Within DFT-r2SCAN, Zr₃Ir₄Ge₂Si₂ (space group No. 71) is found to have a Zr 4d partial density of states at the Fermi level per eV per Zr atom of 0.70, an Ir 5d partial density of states at the Fermi level per eV per Ir atom of 0.61, a Ge 4s partial density of states at the Fermi level per eV per Ge atom of 0.015, a Ge 4p partial density of states at the Fermi level per eV per Ge atom of 0.25 and a Si 3p partial density of states at the Fermi level per eV per Si atom of 0.24.